At the r²SCAN level, Zr4Os2N (Fd-3m) shows an E_above_hull of 32 meV atom⁻¹, a crystal binding energy relative to isolated atoms of 7.17 eV per atom, an electronic density of states at the Fermi level N(E<sub>F</sub>) of 0.33 per eV per atom, an unrenormalised electronic heat capacity coefficient of 5.39 mJ/(mol K²), a crystallographic density D<sub>x</sub> of 10.61 g/cc and an E<sub>form</sub> (SOC) of -0.915 eV per atom. According to r²SCAN, Y<sub>2</sub>AgGe<sub>3</sub> (#69) has an E_above_hull of 86 meV atom⁻¹, a crystal binding energy relative to isolated atoms of 4.41 eV per atom, an electronic density of states at the Fermi level N(E<sub>F</sub>) of 0.25 per eV per atom, an unrenormalised electronic heat capacity coefficient of 3.60 mJ/(mol K²) and a crystallographic density D<sub>x</sub> of 6.61 g/cc. At the r²SCAN level, Ti4Nb3 (I4/mmm) shows an E_above_hull of 48 meV atom⁻¹, a crystal binding energy relative to isolated atoms of 5.39 eV per atom, an electronic density of states at the Fermi level N(E<sub>F</sub>) of 1.21 per eV per atom, an unrenormalised electronic heat capacity coefficient of 19.95 mJ/(mol K²) and a crystallographic density D<sub>x</sub> of 6.31 g/cc. According to r²SCAN, HfNiRu<sub>2</sub>B (#123) has an E_above_hull of 35 meV atom⁻¹, a crystal binding energy relative to isolated atoms of 6.49 eV per atom, an electronic density of states at the Fermi level N(E<sub>F</sub>) of 0.23 per eV per atom, an unrenormalised electronic heat capacity coefficient of 2.75 mJ/(mol K²), a crystallographic density D<sub>x</sub> of 11.49 g/cc and an E<sub>form</sub> (SOC) of -0.527 eV per atom.